Calculated properties

Task: estimate the DFT (r2SCAN) result for Sr$_3$Au$_4$Ga$_4$ (space group Immm).
Answer: average Bader volume of Sr 19.5 Å3, average Bader volume of Au 30.4 Å3 and average Bader volume of Ga 20.1 Å3

Q: What does DFT-PBEsol give for a (100)-oriented slab of Pt$_2$Al (ca. 11 Å thick)?
A: The workfunction is 4.74 eV.

Q: What does v2-sregTM give for the (111) surface of Sc2Ni6B (space group Fm-3m) (17.3 Å film)?
A: The density of states N(E) averaged over approximately E$_F$ ± 0.2 eV is 0.492 states/eV per atom.

Q: What does DFT (r2SCAN) give for CdAl$_4$As$_4$Se (space group R3m)?
A: The optical dielectric constant calculated with r2SCAN is 7.93.

Task: estimate the r2SCAN+rVV10 result for AgIn (211) (space group Pm$\bar{3}$m).
Answer: surface formation energy 0.53 J m⁻²

Q: What does DFT-PBEsol give for Y2S (space group P4/nmm)?
A: The phonon-limited in-plane resistivity ρ$_{ab}$ at 300 K is 65.06 μΩ-cm, the phonon contribution to the c-axis resistivity at 300 K is 101.2 μΩ-cm, the λ is 0.427 and the electron mean free path at 300 K is 3.351 nm.

Q: What does r2SCAN+U give for Na$_2$CoPt$_2$O$_6$ (space group C2/m)?
A: The Curie–Weiss temperature is -0.53 K.

Task: estimate the DFT (r2SCAN) result for La$_3$PdAg$_3$ (space group Imm2).
Answer: bulk modulus 53 GPa

Q: What does DFT (r2SCAN) give for Be$_2$Al$_2$Si$_2$P$_5$N (space group P1)?
A: The lowest optical phonon frequency at Γ (imaginary shown as negative) is 131.4 cm-1, the direction-averaged optical dielectric constant is 8.544 and the direction-averaged n(0) is 2.923.

Task: estimate the DFT (r2SCAN) result for CuZn$_2$GaSe$_4$ (space group R3m).
Answer: vibrational contribution to the free energy at 50 K 25 meV atom⁻¹, vibrational contribution to the free energy at 100 K 20 meV atom⁻¹, vibrational contribution to the free energy at 200 K -4 meV atom⁻¹, vibrational contribution to the free energy at 298 K -39 meV atom⁻¹, vibrational contribution to the free energy at 600 K -190 meV atom⁻¹ and vibrational contribution to the free energy at 1000 K -450 meV atom⁻¹

Task: estimate the r2SCAN+rVV10 result for Pm-3m ScF3(110) on I-42d CuInS2(110).
Answer: work of separation W$_{sep}$ 1.13 J m⁻², shortest nearest-neighbor distance across the interface 2.17 angstrom and interfacial dipole energy 0.752 eV

Q: What does r2SCAN+U give for Fe$_{10}$O$_{11}$F$_9$ (space group P1)?
A: The density-of-states mass of conduction electrons is 2.7 m_e, the N$_c$ at 300 K is 1.1e+20 cm⁻³, the energy offset of the next same-spin conduction band is 1.53 eV, the m$_h$ is 1.1 m_e, the hole density-of-states effective mass is 2.4 m_e and the effective density of states at the valence band edge at 300 K is 9.3e+19 cm⁻³.

Q: What does hybrid DFT (HSE06) give for KInNbCl6 (space group P-31c)?
A: The maximum magnitude of the atomic-sphere moment μ(Nb) is 0.65 μ_B.

Q: What does DFT-PBEsol give for FrK$_4$Br$_5$ (space group Immm) (+2.4% [010] uniaxial strain)?
A: The lowest optical phonon frequency at Γ (imaginary shown as negative) is 25.72 cm-1, the direction-averaged optical dielectric constant is 2.629 and the direction-averaged n(0) is 1.621.

Q: What does TPSSh give for BaSrAl4S8 (space group C222) (+2% biaxial strain in the (100) plane)?
A: The calculated min. direct gap is 4.865 eV.

Q: What does DFT-PBEsol give for Ba3Sr2Pd (space group Immm)?
A: The density of states N(E) averaged over approximately E$_F$ ± 0.2 eV is 0.946 states/eV per atom.

Task: estimate the hybrid DFT (HSE06) result for ordered TiCuAl$_{5.5}$Ga$_{0.5}$ (space group P1) (near configuration) (remark: doubtful: it includes the strain energy of another functional's geometry).
Answer: energy of the pair relative to the two isolated defects -0.168 eV

Q: What does hybrid DFT (HSE06) give for ordered Ga$_{0.8}$Al$_{0.2}$P$_{0.8}$As$_{0.2}$ (space group Imm2)?
A: The calculated energy gap is 2.15 eV.

Q: What does DFT (r2SCAN) give for Sc$_2$HfC$_2$ (space group R$\bar{3}$m)?
A: The Sc 3d contribution to N(E$_F$) in states per eV per Sc atom is 0.61, the Hf 5d contribution to N(E$_F$) in states per eV per Hf atom is 0.31 and the C 2p contribution to N(E$_F$) in states per eV per C atom is 0.069.

Q: What does r2SCAN+D3(BJ)+SOC give for a neutral H interstitial defect (H$_\text{i}$) in LaScGa$_2$ (space group Fm$\bar{3}$m) (supercell size: 32 atoms)?
A: The density of states N(E) averaged over approximately E$_F$ ± 0.4 eV is 0.487 states/eV per atom.

Task: estimate the derived from AMSET without the carriers' screening of phonons (r2SCAN's bands fitted to HSE06's, with spin-orbit coupling), and from the phonons' Boltzmann equation (r2SCAN) result for CuHgZnGaTe$_4$ (space group I$\bar{4}$) (temperature: 600, bands: hse06, carriers: holes, doping: 19).
Answer: p-type zT_max at 600 K with κ$_{lat}$ extrapolated from 300 K 0.57

Q: What does r2SCAN+U+rVV10 give for C$_2$H$_9$MnNO$_7$P$_2$ (space group Cc)?
A: The calculated energy gap is 4.52 eV.

Q: What does HSE06 + SOC give for p-type transport in C$_{10}$H$_{14}$CuIS$_2$ (space group C2/m) (remark: The holes are so heavy that they may hop rather than move in bands, which the calculation assumes)?
A: The maximum S²σ/τ at 300 K is 2.4 ×10¹⁰ W/(m K² s), the maximum S²σ/τ at 600 K is 1.5 ×10¹⁰ W/(m K² s) and the maximum S²σ/τ at 900 K is 1.3 ×10¹⁰ W/(m K² s).

Q: What does DFT (r2SCAN) give for Sc$_2$GaGe$_2$ (space group Immm)?
A: The bulk modulus is 91 GPa.

Q: What does DFT (r2SCAN) give for Hf$_2$ZrTaN (space group P4/mmm)?
A: The shear modulus G is 98.1 GPa, the Young's modulus is 247 GPa, the Poisson's coefficient ν is 0.26, the crystal density is 12.1 g/cm3, the bulk modulus (K) is 171 GPa and the A$_U$ is 0.22.

Task: estimate the hybrid DFT (HSE06) result for a F substitutional on Te (F$_\text{Te}$) in Cu$_3$Ga$_3$Te$_4$Se$_2$ (space group C2) (Wyck. 4c, x/a = 0.08, y/b = 0.75, z/c = 0.09).
Answer: (1+/1−) transition level above the valence band 0.63 eV and (1+/1−) transition level below the conduction band 0.68 eV

Task: estimate the DFT (r2SCAN) result for Ba$_7$Ru$_4$O$_{15}$Br$_2$ (space group R$\bar{3}$m).
Answer: reflectance at 450 nm 16 %, reflectance at 550 nm 15 %, reflectance at 633 nm 12 % and reflectance at 650 nm 11 %

Task: estimate the hybrid DFT (HSE06) result for a Ta substitutional on Zr (Ta$_\text{Zr}$) in amorphous ZrSiO$_4$ (site-averaged) (remark: this method failed its lab check; a learned potential made the glass).
Answer: (1+/0) donor level above the valence band 4.47 eV, (1+/0) donor level below the conduction band 1.10 eV, (0/1−) acceptor level above the valence band 5.00 eV and (0/1−) acceptor level below the conduction band 0.57 eV

Task: estimate the r2SCAN+rVV10 result for Sn2GeI6 (space group R-3).
Answer: cell volume per atom 38.9 Å3/atom

Q: What does r2SCAN+rVV10 give for CaLaP (space group I4/mmm)?
A: The ⟨q$_{Bader}$⟩(Ca) is 1.14 e, the ⟨q$_{Bader}$⟩(La) is 1.15 e and the ⟨q$_{Bader}$⟩(P) is -2.02 e.

Q: What does r2SCAN+rVV10 give for C8H8N2O4S2 (space group P-1)?
A: The ⟨q$_{Bader}$⟩(C) is 0.09 e, the ⟨q$_{Bader}$⟩(H) is 0.17 e, the ⟨q$_{Bader}$⟩(O) is -1.36 e, the ⟨q$_{Bader}$⟩(N) is -1.46 e and the ⟨q$_{Bader}$⟩(S) is 3.15 e.

Task: estimate the DFT (r2SCAN) result for CsGaUO2(PO4)2 (space group P-1).
Answer: heat of formation -2.67 eV/atom